First-principles data

r2SCAN+rVV10 run on Cs3(P2O2F10)(PF6) in P-1 finished: density = 3.79 g/cm³, energy above competing phases = 69 meV/atom
PBEsol run on Cd3Zn2Se2Te3 in R3m finished: volume = 29.2 Å³/atom
r2SCAN run on La2Co2Br in P-6m2 finished: plasma frequency = 1.98 eV, rms Fermi velocity = 2.70 ×10⁵ m/s, resistivity times mean free path = 38.2 ×10⁻¹⁶ Ω m², lowest plasma frequency = 0.94 eV, highest plasma frequency = 2.33 eV, resistivity times mean free path along best axis = 29.1 ×10⁻¹⁶ Ω m²
r2SCAN run on SrIrSiO6 in P312 finished: energy above hull = 76 meV/atom, cohesive energy = 5.46 eV/atom, density = 5.85 g/cm³, formation energy with spin-orbit coupling = -2.070 eV/atom
r2SCAN shifted to the HSE06 gap+SOC run on TlBi4F13 in I-4 finished: refractive index at long wavelengths = 1.85, electronic permittivity = 3.44, refractive index at 589 nm = 1.89, birefringence at long wavelengths = 0.006, birefringence at 589 nm = 0.008, Abbe number = 31
HSE06 run on SrLaAsSe in R3m, N_Se finished: transition level above valence band (0/-1) = 0.03 eV, transition level below conduction band (0/-1) = 1.33 eV
r2SCAN with HSE06 band edges run on Tb3Cu3Sb4 in I-43d, V_Tb, in the growth limit that most favours this defect finished: formation energy with Fermi level in mid gap = 1.56 eV
HSE06 run on V7InN2 in P4/mmm (remark: doubtful) finished: density of states within about 0.2 eV of the Fermi level = 0.440 states/eV per atom